Calculated properties

Calculations on Sc3Pd2Ni (P4/mmm) with HSE03 yield a mean atomic volume of 17.2 Å³/atom.